1. monoclinic Ga2O3, zirconium-chlorine pair (Zr_Ga–Cl_O): r²SCAN pairing energy (Cl_O⁺ + Zr_Ga⁺ -> (Cl_O-Zr_Ga)²⁺, positive = bound) -0.71 eV
2. monoclinic HfO2 [P21/c], lithium-indium pair (Li_i–In_Hf): PBE0 (remark: some electrons of In_Hf–Li_i(-2) may be the host's own; some electrons of Li_i(-1) may be the host's own) pairing energy (In_Hf⁻ + Li_i⁻ -> (In_Hf-Li_i)²⁻, positive = bound) 0.30 eV
3. ordered Hf0.5Zr0.5O2 [Pc], aluminum-aluminum pair (Al_Hf–Al_Hf), atomically ordered alloy: HSE (remark: the host may rearrange around Al_Hf–Al_Hf(0)) pairing energy (Al_Hf⁰ + Al_Hf⁰ -> (Al_Hf-Al_Hf)⁰, positive = bound) 1.45 eV
4. bixbyite In2O3 [Ia-3], carbon-carbon pair (C_O–C_O): HSE (remark: C_O–C_O(+8) is lower with its parts further apart; C_O–C_O(+8) may not be converged; the host may rearrange around C_O(+4); a level of C_O–C_O may be missing) pairing energy (C_O⁴⁺ + C_O⁴⁺ -> (C_O-C_O)⁸⁺, positive = bound) -4.22 eV
5. GaAs, tin-indium pair (Sn_Ga–In_Ga): r²SCAN pairing energy (In_Ga⁰ + Sn_Ga⁺ -> (In_Ga-Sn_Ga)⁺, positive = bound) -0.01 eV
6. monoclinic ZrO2 [P21/c], scandium-carbon pair (Sc_Zr–C_O): HSE pairing energy (C_O²⁺ + Sc_Zr⁻ -> (C_O-Sc_Zr)⁺, positive = bound) 0.89 eV, pairing energy (C_O²⁻ + Sc_Zr⁻ -> (C_O-Sc_Zr)³⁻, positive = bound) -0.67 eV
7. 4H-SiC, sulfur-gallium pair (S_C–Ga_Si): HSE pairing energy (Ga_Si⁻ + S_C²⁺ -> (Ga_Si-S_C)⁺, positive = bound) 1.38 eV, pairing energy (Ga_Si⁻ + S_C⁺ -> (Ga_Si-S_C)⁰, positive = bound) 0.98 eV
8. alpha-quartz SiO2, carbon-aluminum pair (C_Si–Al_Si): r²SCAN pairing energy (Al_Si⁰ + C_Si⁺ -> (Al_Si-C_Si)⁺, positive = bound) 0.81 eV, pairing energy (Al_Si⁰ + C_Si⁰ -> (Al_Si-C_Si)⁰, positive = bound) 0.84 eV, pairing energy (Al_Si⁻ + C_Si⁰ -> (Al_Si-C_Si)⁻, positive = bound) 0.43 eV
9. InGaZnO4 [P2/m], N on O's site next to a vacancy of In, an ordered alloy: r²SCAN (remark: N_O–v_In(+2) may not be converged; the host may rearrange around N_O(+2); the host may rearrange around v_In(0)) pairing energy (N_O²⁺ + V_In⁰ -> (N_O-V_In)²⁺, positive = bound) 5.90 eV
10. fluorite CaF2, oxygen-sodium pair (O_F–Na_Ca): PBE0 (remark: the host may rearrange around Na_Ca–O_F(0); the host may rearrange around O_F(+1)) pairing energy (Na_Ca⁻ + O_F⁺ -> (Na_Ca-O_F)⁰, positive = bound) 0.92 eV
11. beta-Si3N4 [P63/m], phosphorus-hafnium pair (P_Si–Hf_Si): HSE (remark: some electrons of Hf_Si(-2) may be the host's own) pairing energy (Hf_Si²⁻ + P_Si⁻ -> (Hf_Si-P_Si)³⁻, positive = bound) 1.35 eV
12. cubic diamond (C), carbon-boron pair (C_i–B_C): HSE pairing energy (Fermi energy at the valence band edge, positive = bound) 2.84 eV, pairing energy (Fermi energy at mid-gap, positive = bound) 0.35 eV, pairing energy (Fermi energy at the conduction band edge, positive = bound) -0.54 eV, pairing energy (neutral defects, positive = bound) 2.74 eV